First-principles data

formula; space group; theory; result
EuB₂O₃F₂; No. 150; r2SCAN+rVV10; "cell volume 76.16 Å³; number of atoms in the cell 8"
GaMn₂Ge; No. 107; PET-OMat-S (machine-learned potential); "unit cell volume 109.3 Å³; number of formula units Z 2; volume per atom 13.67 Å³"
AuIrY₂C; No. 123; r2SCAN; volume of the conventional unit cell (Z = 1) 96.25 Å³
Sc₂PSb; No. 194; SCAN; cell volume (8 atoms) 175.0 Å³